* Mn2Fe3Ga3 in Pmmm: PBEsol resistivity at 300 K (a) 27 μΩ cm, resistivity at 300 K (b) 26 μΩ cm, resistivity at 300 K (c) 69 μΩ cm
* BiCd4O(BO3)3 in Cm: r2SCAN electron effective mass 1.10 electron masses
* Zr<sub>2</sub>NbSi<sub>2</sub> in P4/mbm: r2SCAN reflectance (450 nm) 46 %, reflectance (550 nm) 47 %, reflectance (633 nm) 50 %, reflectance (650 nm) 50 %
* Ca5CuIn4 in P4/mmm: r2SCAN elastic constant (C11) 54.2 GPa, elastic constant (C12) 26.3 GPa, elastic constant (C13) 33.4 GPa, elastic constant (C33) 49.7 GPa, elastic constant (C44) 32.5 GPa, elastic constant (C66) 35.5 GPa
* DyCr<sub>2</sub>Ge<sub>2</sub> in I4/mmm: r2SCAN states at the Fermi level per eV per atom of its element (Dy 5d) 0.43, states at the Fermi level per eV per atom of its element (Cr 3d) 0.51, states at the Fermi level per eV per atom of its element (Ge 4s) 0.020, states at the Fermi level per eV per atom of its element (Ge 4p) 0.21
* InAl<sub>2</sub>As<sub>3</sub> in Cc, negative charge carriers (e⁻): r2SCAN + spin-orbit coupling Seebeck coefficient at 900 K (doping 1e+18 per cm³) -628 μV/K, Seebeck coefficient at 900 K (doping 1e+19 per cm³) -432 μV/K, Seebeck coefficient at 900 K (doping 1e+20 per cm³) -250 μV/K, Seebeck coefficient at 900 K (doping 1e+21 per cm³) -114 μV/K
* Cs<sub>3</sub>Ba<sub>2</sub>PuO<sub>6</sub> in C2/m: r2SCAN energy above hull 0.0 meV/atom, cohesive energy 4.67 eV/atom, density 6.46 g/cm³, formation energy with spin-orbit coupling -2.500 eV/atom
* Sc6As2S in C2/m, (010) surface, 5.6 Å film: BEEF-vdW density of states within about 0.2 eV of the Fermi level 1.252 states/eV per atom
* InIrSe<sub>3</sub> in R-3: r2SCAN + spin-orbit coupling (remark: The undoped crystal's own electrons and holes change the coefficient by 10 μV/K or more up to 10¹⁸ per cm³ at 300 K, up to 10²⁰ at 600 K and up to 10²⁰ at 900 K, and the second set's often at heavier doping and lower temperature too. Those values, of which some even have their sign reversed, hang on the gap, and on giving electrons and holes the same relaxation time. r2SCAN usually makes a gap too narrow. HSE06 gives these bands a gap of 0.73 eV) undoped Seebeck coefficient with scattering by density of states (300 K) -420 μV/K, undoped Seebeck coefficient with scattering by density of states (600 K) -177 μV/K, undoped Seebeck coefficient with scattering by density of states (900 K) -110 μV/K
* Ta<sub>3</sub>Al<sub>2</sub>Si<sub>4</sub> in C2: r2SCAN formation energy -0.4 eV per atom
* TiAsO<sub>4</sub> in Cm: r2SCAN+U hole mass (along b) 2.3 m_e, hole mass (at 9° from a) 2.4 m_e, hole mass (at 9° from the normal to the ab plane) 6.0 m_e
* HfNbO4 in P2_1/c, #14: r2SCAN plasma frequency 0.43 eV, rms Fermi velocity 0.98 ×10⁵ m/s, resistivity times mean free path 315 ×10⁻¹⁶ Ω m², lowest plasma frequency 0.09 eV, highest plasma frequency 0.62 eV, resistivity times mean free path along best axis 169 ×10⁻¹⁶ Ω m²